{"compound": "NaAg2GeF8", "space_group": "P2/m", "method": "r2SCAN+rVV10", "largest on-site spin moment (sphere-integrated) [Bohr magnetons]": 0.30}
{"compound": "Ca2La3Sn4", "space_group": "P21/c", "method": "r²SCAN", "electronic density of states N(E_F) with SO coupling [per eV per atom]": 0.53}
{"compound": "ZnHgS2", "space_group": "Pmn21", "system": "-0.75% biaxial strain in the (001) plane", "method": "Stillinger-Weber (force field)", "remark": "without LO-TO splitting", "ω_max(Γ) [cm^-1]": 540}
{"compound": "Ca3Mg2Cu2P4", "space_group": "P-3m1", "method": "r²SCAN", "shortest Cu–P bond length [Å]": 2.37, "shortest Mg–P bond length [Å]": 2.50, "shortest Ca–P bond length [Å]": 2.97}
{"compound": "Sc3MnB7", "space_group": "Cmcm", "method": "r²SCAN", "V_zz at the Mn nucleus [×10²¹ V/m²]": 4.76, "Mn quadrupolar asymmetry parameter η_Q": 0.07, "Mn quadrupolar coupling constant C_Q (absolute value) [MHz]": 38.0, "highest pure quadrupole resonance frequency of manganese [MHz]": 11.4}
{"compound": "tetragonal Cu2CdGeSe4", "system": "Te_Se, 1/16 substitution", "method": "r²SCAN", "length of lattice vector a [Å]": 5.803, "lattice constant c [Å]": 11.13, "⟨d_NN⟩ (dopant site, 4-fold coordination) [Å]": 2.615, "relative variation of the volume per atom [%]": 1.435}
{"compound": "FeB-type LaSi", "space_group": "Pnma", "method": "r2SCAN+rVV10", "bulk modulus K [GPa]": 72}
{"compound": "pyrite-type SnO2", "space_group": "Pa-3", "system": "Mo substituting for Sn, 25% Mo", "method": "DD-RSH-CAM", "net magnetic moment of the simulation cell (spin only) [Bohr magnetons]": 2, "maximum local spin moment [Bohr magnetons]": 1.771}
{"compound": "Ta2FeCo9", "space_group": "P4/mmm", "method": "r2SCAN+SOC", "magnetic polarization J (spin only) [T]": 1.03}
{"compound": "MgNbNi2", "space_group": "P4/mmm", "method": "r2SCAN+SOC", "remark": "doubtful", "density of states within about 0.2 eV of the Fermi energy [states/eV per atom]": 0.593}
{"compound": "Ge3As2P", "space_group": "C2/m", "method": "r2SCAN+rVV10", "magnetic moment [Bohr magnetons per atom]": 0.00}
{"compound": "orthorhombic Zr2Se (010) grown on hexagonal Ru (0001)", "method": "r2SCAN+rVV10", "work per unit area to separate the interface into two free surfaces [J m⁻²]": 3.81, "shortest nearest-neighbour distance across the interface [Å]": 2.40, "Φ(Zr2Se) − Φ(Ru) [eV]": -1.29}
{"compound": "Hf2Re3Fe", "space_group": "R-3m", "method": "r²SCAN", "formation energy [eV/atom]": -0.41}
{"compound": "Ca2PdSi", "space_group": "R3m", "method": "r2SCAN+rVV10", "Ca 3d partial density of states at the Fermi level per eV per Ca atom": 0.38, "Pd 4d partial density of states at the Fermi level per eV per Pd atom": 0.21, "Si 3p partial density of states at the Fermi level per eV per Si atom": 0.72}
{"compound": "LiAgPuO4", "space_group": "Imma", "method": "r²SCAN", "hull distance [meV/atom]": 34, "energy of cohesion [eV/atom]": 4.77, "ρ [g/cm^3]": 7.40, "DFT+SOC formation energy [eV/atom]": -2.109}
{"compound": "CsLiB2Br8", "space_group": "R-3", "method": "r2SCAN+rVV10", "Bader volume averaged over Cs sites [Å³]": 35.9, "Bader volume averaged over Li sites [Å³]": 4.1, "Bader volume averaged over B sites [Å³]": 4.5, "Bader volume averaged over Br sites [Å³]": 35.1}
{"compound": "YPt2Zn2", "space_group": "P21/m", "method": "r²SCAN", "atomic volume [Å3/atom]": 18.4}
{"compound": "La3RhPd2", "space_group": "Cmmm", "method": "r²SCAN", "ε_2^inter(0.5 eV)": 16, "ε_2^inter(0.75 eV)": 6.9, "ε_2^inter(1 eV)": 11, "ε_2^inter(1.25 eV)": 17, "ε_2^inter(1.5 eV)": 20, "ε_2^inter(2 eV)": 20}
{"compound": "HfSb", "space_group": "Cmcm", "method": "r²SCAN", "shear modulus of elasticity [GPa]": 63.5, "Young modulus [GPa]": 159, "ν": 0.25, "ρ [g/cm^3]": 10.9, "bulk modulus of elasticity [GPa]": 103, "elastic anisotropy index Aᵁ": 0.78}
{"compound": "a-Si0.61La0.39O1.38N0.28", "method": "r2SCAN+rVV10", "remark": "a learned potential made the glass", "optical dielectric constant": 3.38, "zero-frequency dielectric constant": 12.6}
{"compound": "Ba3PtAu2", "space_group": "Cmmm", "method": "r²SCAN", "ħω_p (intraband, unscreened) [eV]": 4.25, "minimum unscreened plasma energy over polarizations [eV]": 4.05, "lowest plasmon energy ħω_pl [eV]": 8.97, "α_s (opaque sample) [%]": 53, "VLT (10 nm film) [%]": 42, "width of the energy range where the principal components of Re ε differ in sign [eV]": 0.00}
{"compound": "garnet-type Ca3Sc2Ge3O12", "method": "r²SCAN", "magnetic moment [Bohr magnetons per atom]": 0.00}
{"compound": "RhCu", "space_group": "R-3m", "method": "r²SCAN", "width of the energy range where the principal components of Re ε differ in sign [eV]": 0.00, "interband ε_2 averaged over 800–2500 nm": 49}
{"compound": "Ni3In", "space_group": "P63/mmc", "method": "r²SCAN", "shear modulus of elasticity [GPa]": 64.6, "Young modulus [GPa]": 172, "ν": 0.33, "ρ [g/cm^3]": 9.52, "bulk modulus of elasticity [GPa]": 167, "elastic anisotropy index Aᵁ": 0.20}